First-principles data

| compound | symmetry | theory | result |
|---|---|---|---|
| LiBa2AgAs2 | P-6m2 | vdW-DF-cx | volume of the conventional unit cell 162.6 Å³; number of atoms in the cell 6; volume per atom 27.10 Å³ |
| SnGeSeTe | P4/mmm | DFT-PBEsol | volume of the conventional unit cell (4 atoms) 106.3 Å³ |